First-principles data

According to r²SCAN, BaNi2As4 in I4/mmm has a mean Bader basin volume (Ba) of 26.9 Å³, a mean Bader basin volume (Ni) of 14.9 Å³ and a mean Bader basin volume (As) of 22.7 Å³.
At the r2SCAN+rVV10 level, CdI8Na3Rb3 in R-3m shows a mean Bader basin volume (Rb) of 29.8 Å³, a mean Bader basin volume (Na) of 10.4 Å³, a mean Bader basin volume (Cd) of 19.4 Å³ and a mean Bader basin volume (I) of 55.5 Å³.
According to r2SCAN+rVV10, C6H8N4O4 in Cc has a mean Bader basin volume (C) of 9.2 Å³, a mean Bader basin volume (H) of 3.7 Å³, a mean Bader basin volume (O) of 15.4 Å³ and a mean Bader basin volume (N) of 11.1 Å³.
At the r²SCAN level, BCa2N2 in I4/mmm shows a mean Bader basin volume (Ca) of 15.3 Å³, a mean Bader basin volume (B) of 5.6 Å³ and a mean Bader basin volume (N) of 25.1 Å³.